Calculated properties

DFT-r2SCAN predicts that rhombohedral LaGaO3 (R-3c) has a largest normal-mode wavenumber at the simulation cell's Brillouin-zone center of 718.9 1/cm.

DFT-r2SCAN gives Cs3KAu3 (C2/m, #12) a Fermi-level DOS including spin-orbit effects of 0.30 per eV per atom.